Simulation summary

When Ag2ZnPbTe4 [I-42m] is calculated with MACE-MPA-0 (machine-learned potential), the unit cell volume (Z = 2) is 542.2 Å³.

When InPd2SbBi [C2/m] is calculated with PET-OMat-S (machine-learned potential), the unit cell volume (Z = 4) is 465.5 Å³.

We ran DFT-PBEsol on ε-Cu3Sn [Pmmn] and found that its unit cell volume is 110.8 Å³ and its number of formula units Z is 2.

We ran DFT-PBE on C2CrMo2 [P4/mbm] and found that its unit cell volume is 102.2 Å³ and its number of atoms in the cell is 10.

We ran DFT-PBEsol on N5Nb4Ta [Amm2] and found that its unit cell volume is 212.9 Å³, its number of formula units Z is 2 and its volume per atom is 10.65 Å³.

When Al4Cr4NbV3 [P-3m1] is calculated with DFT-PBEsol, the unit cell volume (Z = 1) is 163.6 Å³.

When Al3PtRu2 [P2/m] is calculated with hybrid DFT (HSE06), the unit cell volume (6 atoms) is 80.12 Å³.

We ran r2SCAN+D3 on NaBaAsTe3 [P-3] and found that its unit cell volume (Z = 2) is 425.3 Å³.